{"formula": "cobalt metavanadate", "sg": "P2_1/c", "xc": "r2SCAN+U", "distance to the next valence band of its spin [eV]": 0.00}
{"formula": "BeGaVO4", "sg": "Cmcm", "xc": "r2SCAN+U", "distance to the next valence band of its spin [eV]": 0.00}
{"formula": "Fe2HfGe", "sg": "Fm-3m", "xc": "r2SCAN meta-GGA", "distance to the next valence band of its spin [eV]": 0.00}
{"formula": "K4Y3US8", "sg": "R-3m", "xc": "r2SCAN+rVV10", "distance to the next valence band of its spin [eV]": 0.00}
{"formula": "Fr2RhO3", "sg": "Cmcm", "xc": "r2SCAN+rVV10", "distance to the next valence band of its spin [eV]": 0.28}
{"formula": "Na3PdIn2O6", "sg": "C2/m", "xc": "r2SCAN meta-GGA", "distance to the next valence band of its spin [eV]": 1.12}
{"formula": "Na2Ba3Cr4F20", "sg": "P2_1/c", "xc": "r2SCAN+U", "distance to the next valence band of its spin [eV]": 0.00, "distance to the valence top of the other spin [eV]": 2.19}
{"formula": "Ba3Ti2MoO9", "sg": "C2/m", "xc": "r2SCAN+U", "distance to the next valence band of its spin [eV]": 0.01}